First-principles data

MoPtTe4 (P-3m1) | LDA (VWN) | M_tot: 0.12 μB per formula unit
KTbZnO3 (Cmcm, no. 63) | DFT (r2SCAN) (remark: 4f moments left out) | M_tot: 0.00 μB per formula unit
Ca3VN3 (Cmcm) | DFT (PBE) | M_tot: 0.00 μB per formula unit
PdCoGe (P4/nmm) | DFT (PBEsol) | M_tot: 0.45 μB per formula unit
HgCoF2 (R-3m, no. 166) | r2SCAN+U+rVV10 | M_tot: 3.0 μB per formula unit
TaMo3B2C2 (Amm2, no. 38) | DFT (r2SCAN) | M_tot: 0.00 μB per formula unit
HfZnP (C2/c) | r2SCAN+rVV10 | M_tot: 0.00 μB per formula unit
ZrAg2 (I4/mmm) | DFT (r2SCAN) | M_tot: 0.00 μB per formula unit
MoTe2O7 (P2_1/c, no. 14) | r2SCAN+rVV10 | M_tot: 0.00 μB per formula unit
Ag15Al16Se24S8Br (P1, no. 1) | r2SCANh | M_tot: 0.00 μB per formula unit
Tl2Ge2O5 (Pbcn, no. 60) | hybrid DFT (HSE06) | M_tot: 0.00 μB per formula unit
Mg2VO3 (C2/m, no. 12) | rMS-RPBEl | M_tot: 0.00 μB per formula unit
Bi2MgI2 (P-3m1, no. 164) | r2SCAN+rVV10 | M_tot: 0.00 μB per formula unit
Nb3VSe8 (P-6m2, no. 187) | r2SCAN+D3(BJ) (remark: another spin order may be lower) | M_tot: 3.72 μB per formula unit
Na4Mg(SCN)6 (P-31c, no. 163) | DFT (r2SCAN) | M_tot: 0.00 μB per formula unit
LiNiN (P-6m2, no. 187) | DFT (PBE) | M_tot: 0.00 μB per formula unit
Na3PtMnO4 (Cmcm, no. 63) | DFT (r2SCAN) | M_tot: 0.00 μB per formula unit
La4AsO2 (Cmcm, no. 63) | r2SCAN+rVV10 (remark: the magnetic order is undecided) | M_tot: 0.68 μB per formula unit
RhAuBi2 (P-3m1, no. 164) | DFT (r2SCAN) | M_tot: 0.00 μB per formula unit
KScO2 (Pna2_1, no. 33) | DFT (r2SCAN) | M_tot: 0.00 μB per formula unit
CrRh12Ir3 (P4/mmm, no. 123) | DFT (r2SCAN) | M_tot: 1.69 μB per formula unit
Pr2CdTiO6 (Fm-3m) | DFT (PBE) (remark: another spin order may be lower) | M_tot: 4.06 μB per formula unit
Al3CrO6 (R3) | r2SCANh | M_tot: 0.00 μB per formula unit
Mn4MoN5 (R3m) | DFT (r2SCAN) | M_tot: 0.00 μB per formula unit